monoclinic Sr3Co2RhO9 (space group C2)
functional: r2SCAN+U
G-modulus: 51.8 GPa
elastic modulus (E): 139 GPa
Poisson ratio: 0.34
theoretical density: 5.81 g/cm³
bulk modulus (K): 142 GPa
universal anisotropic index: 1.8

hexagonal MnAl5 (space group P-62m)
functional: r2SCAN
G-modulus: 57.9 GPa
elastic modulus (E): 139 GPa
Poisson ratio: 0.20
theoretical density: 3.53 g/cm³
bulk modulus (K): 78.4 GPa
universal anisotropic index: 0.18

tetragonal CaLaZn (space group I4mm)
functional: r2SCAN
G-modulus: 20.0 GPa
elastic modulus (E): 49.1 GPa
Poisson ratio: 0.23
theoretical density: 4.40 g/cm³
bulk modulus (K): 30.1 GPa
universal anisotropic index: 0.26

monoclinic Sc2Mg3Al3 (space group Pm)
functional: r2SCAN
G-modulus: 33.0 GPa
elastic modulus (E): 84.7 GPa
Poisson ratio: 0.28
theoretical density: 2.59 g/cm³
bulk modulus (K): 65.4 GPa
universal anisotropic index: 1.6

tetragonal MgHfCuIn (space group P4mm)
functional: r2SCAN
G-modulus: 37.2 GPa
elastic modulus (E): 96.0 GPa
Poisson ratio: 0.29
theoretical density: 8.41 g/cm³
bulk modulus (K): 74.9 GPa
universal anisotropic index: 1.1

Co2AlGe (space group Fm-3m)
functional: r2SCAN
G-modulus: 97 GPa
elastic modulus (E): 249 GPa

cubic KBaBiCdO6 (space group F-43m)
functional: r2SCAN+rVV10
G-modulus: 41 GPa
elastic modulus (E): 104 GPa

tetragonal NbPd6Cu (space group P4/mmm)
functional: r2SCAN
G-modulus: 68.1 GPa
elastic modulus (E): 183 GPa
Poisson ratio: 0.34
theoretical density: 11.2 g/cm³
bulk modulus (K): 193 GPa
universal anisotropic index: 1.5

monoclinic Ba6Bi3P (space group P2_1/c)
functional: r2SCAN+rVV10
G-modulus: 9.6 GPa
elastic modulus (E): 25.5 GPa
Poisson ratio: 0.33
theoretical density: 5.31 g/cm³
bulk modulus (K): 24.0 GPa
universal anisotropic index: 0.63

monoclinic CrRu5 (space group Cm)
functional: r2SCAN
G-modulus: 176 GPa
elastic modulus (E): 437 GPa
Poisson ratio: 0.24
theoretical density: 11.5 g/cm³
bulk modulus (K): 281 GPa
universal anisotropic index: 0.02

Mg3Au2Al7 (space group R-3m)
functional: r2SCAN
G-modulus: 28.5 GPa
elastic modulus (E): 76.5 GPa
Poisson ratio: 0.34
theoretical density: 4.98 g/cm³
bulk modulus (K): 78.8 GPa
universal anisotropic index: 0.84

orthorhombic ScCo6Zn6 (space group Immm)
functional: r2SCAN
G-modulus: 56.8 GPa
elastic modulus (E): 149 GPa
Poisson ratio: 0.31
theoretical density: 7.68 g/cm³
bulk modulus (K): 133 GPa
universal anisotropic index: 1.8

rhombohedral CaPd2Au (space group R-3m)
functional: r2SCAN
G-modulus: 39.0 GPa
elastic modulus (E): 105 GPa
Poisson ratio: 0.34
theoretical density: 9.78 g/cm³
bulk modulus (K): 112 GPa
universal anisotropic index: 0.57

tetragonal MnNi2Pd (space group P4/mmm)
functional: r2SCAN
G-modulus: 86.9 GPa
elastic modulus (E): 224 GPa
Poisson ratio: 0.29
theoretical density: 9.28 g/cm³
bulk modulus (K): 177 GPa
universal anisotropic index: 1.0

HfMnFe4 (space group F-43m)
functional: r2SCAN
G-modulus: 78 GPa
elastic modulus (E): 197 GPa

Y4AlSe2 (space group Cmcm)
functional: r2SCAN+rVV10
G-modulus: 32.0 GPa
elastic modulus (E): 83.4 GPa
Poisson ratio: 0.30
theoretical density: 4.90 g/cm³
bulk modulus (K): 69.9 GPa
universal anisotropic index: 1.2

orthorhombic Li2Nd2Si3 (space group Cmcm)
functional: r2SCAN
G-modulus: 54.6 GPa
elastic modulus (E): 130 GPa
Poisson ratio: 0.19
theoretical density: 4.60 g/cm³
bulk modulus (K): 70.3 GPa
universal anisotropic index: 0.22

tetragonal Ca2MnPt4Si3 (space group P-4m2)
functional: r2SCAN
G-modulus: 28.3 GPa
elastic modulus (E): 79.1 GPa
Poisson ratio: 0.40
theoretical density: 9.37 g/cm³
bulk modulus (K): 128 GPa
universal anisotropic index: 3.8

Ta6Au5C4 (space group R-3m)
functional: r2SCAN
G-modulus: 87 GPa
elastic modulus (E): 229 GPa

triclinic Na4Fe(P3O9)2·2H2O (space group P-1)
functional: r2SCAN+U
G-modulus: 13 GPa
elastic modulus (E): 34 GPa

Y4PdGa3 (space group Pmm2)
functional: r2SCAN
G-modulus: 26.8 GPa
elastic modulus (E): 71.6 GPa
Poisson ratio: 0.34
theoretical density: 5.92 g/cm³
bulk modulus (K): 72.8 GPa
universal anisotropic index: 3.0

hexagonal HfV2B6 (space group P6/mmm)
functional: r2SCAN
G-modulus: 236 GPa
elastic modulus (E): 550 GPa
Poisson ratio: 0.16
theoretical density: 7.47 g/cm³
bulk modulus (K): 270 GPa
universal anisotropic index: 0.18

hexagonal BaSrNi4Sn2 (space group P-6m2)
functional: r2SCAN
G-modulus: 28.5 GPa
elastic modulus (E): 74.8 GPa
Poisson ratio: 0.31
theoretical density: 6.46 g/cm³
bulk modulus (K): 62.8 GPa
universal anisotropic index: 2.2

cubic MgTiFe4 (space group F-43m)
functional: r2SCAN
G-modulus: 58.5 GPa
elastic modulus (E): 148 GPa
Poisson ratio: 0.27
theoretical density: 6.03 g/cm³
bulk modulus (K): 107 GPa
universal anisotropic index: 0.62

Ba3Sr (space group Cmcm)
functional: r2SCAN
G-modulus: 6.1 GPa
elastic modulus (E): 14.9 GPa
Poisson ratio: 0.23
theoretical density: 3.31 g/cm³
bulk modulus (K): 9.1 GPa
universal anisotropic index: 2.0

BaAuInGa2 (space group Imm2)
functional: r2SCAN
G-modulus: 28.7 GPa
elastic modulus (E): 73.9 GPa
Poisson ratio: 0.29
theoretical density: 8.04 g/cm³
bulk modulus (K): 58.3 GPa
universal anisotropic index: 0.41

tetragonal Ca2AgFeO3Se (space group P4/nmm)
functional: r2SCAN
G-modulus: 47.4 GPa
elastic modulus (E): 122 GPa
Poisson ratio: 0.29
theoretical density: 5.12 g/cm³
bulk modulus (K): 96.6 GPa
universal anisotropic index: 0.44

monoclinic Zr6Ni2N (space group C2/m)
functional: r2SCAN
G-modulus: 54 GPa
elastic modulus (E): 142 GPa

HfNiSi (space group Pnma)
functional: r2SCAN
G-modulus: 115 GPa
elastic modulus (E): 285 GPa
Poisson ratio: 0.24
theoretical density: 10.2 g/cm³
bulk modulus (K): 184 GPa
universal anisotropic index: 0.15

cubic HfNi4Ga (space group F-43m)
functional: r2SCAN
G-modulus: 72.3 GPa
elastic modulus (E): 193 GPa
Poisson ratio: 0.34
theoretical density: 10.6 g/cm³
bulk modulus (K): 196 GPa
universal anisotropic index: 0.29

Cr5Se6S2 (space group C2/m)
functional: r2SCAN
G-modulus: 34 GPa
elastic modulus (E): 86 GPa

orthorhombic Tb2Ni3Si5 (space group Ibam)
functional: r2SCAN
G-modulus: 86.0 GPa
elastic modulus (E): 215 GPa
Poisson ratio: 0.25
theoretical density: 7.07 g/cm³
bulk modulus (K): 145 GPa
universal anisotropic index: 0.18